Simulation summary

At the r2SCAN level, tungsten mononitride (WN) (P6₃/mmc) shows a cell volume of 40.74 Å³, a number of formula units Z of 2 and a volume per atom of 10.19 Å³.
According to MACE-MPA-0 (machine-learned potential), NaBeP (P6̄m2) has a unit-cell volume of 52.38 Å³, a number of formula units Z of 1 and a volume per atom of 17.46 Å³.
According to r2SCAN+rVV10, Tl₂CeU₂S₆ (C2/m) has a unit cell volume (22 atoms) of 646.6 Å³.
According to r2SCAN, hafnium silicate (HfSiO₄) (F4̄3m) has a unit cell volume of 548.3 Å³ and a number of atoms in the cell of 24.
At the r2SCAN level, Na3Mn(CO3)As (P21) shows a unit-cell volume (Z = 2) of 286.4 Å³.
At the HSE06 level, HfAg₂ (P6/mmm) shows a unit cell volume of 55.91 Å³ and a number of formula units Z of 1.
At the PBEsol level, Sr₂TiSnO₆ (P4/mmm) shows a unit cell volume (10 atoms) of 126.1 Å³.
According to r2SCAN+D4, Cd₃Cu (Pmm2) has a conventional cell volume (Z = 1) of 72.77 Å³.
At the r2SCAN level, Rh₃Zn₄ (I4/mmm) shows a unit cell volume of 186.9 Å³ and a number of formula units Z of 2.
At the PBEsol level, Li2PbI4 (C2/m) shows a unit cell volume (Z = 2) of 504.7 Å³ and a volume per atom of 36.05 Å³.
According to r2SCAN, GdNiSn (Pnma) has a unit cell volume of 247.7 Å³ and a number of atoms in the cell of 12.
According to PET-OMat-S (machine-learned potential), V₂MoO₆ (P4₂/mnm) (remark: doubtful: it relaxed to a cell whose proportions differ from the given one's by over 8%) has a volume of the conventional unit cell (Z = 2) of 195.2 Å³.
According to AM05, BaPaO3 (Pm-3m) has a unit cell volume of 87.80 Å³ and a number of formula units Z of 1.
At the r2SCAN level, Pb₃S₂Se (I4/mmm) shows a unit cell volume of 331.5 Å³, a number of formula units Z of 2 and a volume per atom of 27.63 Å³.
According to r2SCAN, GeSiS₂Se₂ (C2) has a volume of the unit cell of 303.3 Å³, a number of formula units Z of 2 and a volume per atom of 25.27 Å³.
At the r2SCANh level, Ca₆Cu₆BiP₅ (P6̄2m) shows a cell volume of 350.3 Å³ and a number of atoms in the cell of 18.
According to PBEsol, SrMgO₂ (P3₁21) has a unit cell volume (Z = 3) of 182.0 Å³.
At the r2SCAN level, SrPtGe₂Sb (I4mm) shows a unit cell volume of 228.0 Å³ and a number of atoms in the cell of 10.
According to PBE, rutile germanium dioxide has a unit cell volume (6 atoms) of 58.38 Å³.
According to PBE+D3(BJ), BiScSe2Te (R3m) has a volume of the conventional unit cell (hexagonal axes, Z = 3) of 408.6 Å³ and a volume per atom of 27.24 Å³.
At the r2SCAN+rVV10 level, Nb₂Ni (P4/nmm) shows a conventional cell volume of 92.50 Å³, a number of formula units Z of 2 and a volume per atom of 15.42 Å³.
According to r2SCAN+rVV10, rock salt lead selenide (Fm3̄m) has a cell volume V of 231.5 Å³ and a number of formula units Z of 4.
At the PBEsol level, Hg₄PbSe₂Te₃ (R3m) shows a volume of the unit cell (hexagonal axes) of 1030 Å³ and a number of atoms in the cell of 30.
At the PET-MAD-S 1.6 (machine-learned potential) level, GaAlS₃ (Cc) shows a cell volume V (20 atoms) of 438.0 Å³.